Computed values

| crystal | space group | method | remark | result |
|---|---|---|---|---|
| orthorhombic RuGe2 | Pnnm | HSE06 | - | volume of the unit cell (6 atoms) 98.41 Å³ |
| triclinic BaBr3 | P-1 | PBEsol | - | volume of the unit cell (Z = 2) 309.6 Å³; volume per atom 38.70 Å³ |
| monoclinic CuCr2S4 | P2/m | PBEsol | - | volume of the unit cell (Z = 1) 109.5 Å³ |
| orthorhombic BaSr5ZrO8 | Immm | MACE-MPA-0 (machine-learned potential) | - | volume of the unit cell (Z = 2) 554.4 Å³ |
| cotunnite-type SrH2 | - | r2SCAN | - | volume of the unit cell (12 atoms) 178.1 Å³ |
| orthorhombic ZrNiH3 | Cmcm | r2SCAN | - | volume of the unit cell (20 atoms) 157.6 Å³ |
| tetragonal SnBi2S2Te2 | I-4m2 | PET-MAD-S 1.6 (machine-learned potential) | - | volume of the unit cell (Z = 2) 417.1 Å³; volume per atom 29.79 Å³ |
| tetragonal AgH2N | I-4 | PBEsol | - | volume of the unit cell 349.2 Å³; number of atoms in the cell 32 |
| hexagonal TmFe2Al | P63/mmc | r2SCAN | - | volume of the unit cell (24 atoms) 382.1 Å³ |
| Mn6Cd2CN | P4/mmm | PBE | - | volume of the unit cell (10 atoms) 130.1 Å³ |
| tetragonal CdIn2GeAs4 | P-42m | r2SCAN+rVV10 | - | volume of the unit cell (8 atoms) 212.6 Å³; volume per atom 26.58 Å³ |
| cubic Li2CuSb | F-43m | PBEsol | - | volume of the unit cell 243.7 Å³; number of atoms in the cell 16 |
| orthorhombic HgAuSBr | Pbcm | r2SCAN+rVV10 | - | volume of the unit cell 453.4 Å³; number of formula units Z 4 |
| orthorhombic SrAu2Cd5 | Immm | r2SCAN | - | volume of the unit cell (Z = 2) 377.1 Å³; volume per atom 23.57 Å³ |
| monoclinic In2Ga3Sc3N8 | Pm | r2SCAN | - | volume of the unit cell 216.7 Å³; number of formula units Z 1 |
| trigonal BaCa2As2 | P-3m1 | PBEsol | - | volume of the unit cell 159.5 Å³; number of atoms in the cell 5 |
| tetragonal CaY2Au3 | P4/mmm | r2SCAN+SOC | - | volume of the unit cell 138.8 Å³; number of atoms in the cell 6; volume per atom 23.14 Å³ |
| ferroelectric orthorhombic HfO2 | - | PET-MAD-S 1.6 (machine-learned potential) | - | volume of the unit cell (Z = 4) 133.7 Å³; volume per atom 11.14 Å³ |
| rhombohedral LiFeGeO4 | R3 | HSE06 | - | volume of the unit cell (hexagonal axes) 1620 Å³; number of atoms in the cell 126 |
| monoclinic Sc6SnBi2Te3 | C2/m | r2SCAN+rVV10 | - | volume of the unit cell (24 atoms) 619.7 Å³; volume per atom 25.82 Å³ |
| tetragonal Li4Ag | I4/m | r2SCAN | doubtful | volume of the unit cell (Z = 2) 169.1 Å³ |
| Cs5Na4Ce3F18 | P1 | r2SCAN+U | - | volume of the unit cell 579.3 Å³; number of atoms in the cell 30; volume per atom 19.31 Å³ |
| SrMg11Ni24O36 | Cmmm | r2SCAN+U | - | volume of the unit cell (Z = 2) 1351 Å³ |
| tetragonal Ag4Au2TaNbSe8 | P-4m2 | r2SCAN+SOC | - | volume of the unit cell 466.5 Å³; number of atoms in the cell 16; volume per atom 29.16 Å³ |